DFT results

[r2SCAN+D4] HgGa2Se3 (space group P21/m): shear modulus = 7 GPa, elastic modulus = 17 GPa
[DFT (r2SCAN)] La4CuAg3 (space group P4/mmm): shear modulus = 18.6 GPa, elastic modulus = 50.2 GPa, Poisson's ratio σ = 0.35, density ρ = 7.29 g/cm^3, B = 54.4 GPa, elastic anisotropy index Aᵁ = 0.20